Calculated properties

CMo2Nb (Cmcm) (constrained to the NbV2C lattice) was studied in HSE06 hybrid DFT, where its softest optical mode frequency at q = 0 (negative if unstable) equals 180.5 cm-1.